Calculated properties

CoBr2 in Ibam, no. 72 by r2SCAN+U → unit cell volume 396.4 Å³, number of atoms in the cell 12
ordered Ba0.5Sr0.5HfO3 in I-42m, no. 121 by DFT (PBEsol) → unit cell volume 278.1 Å³, number of atoms in the cell 20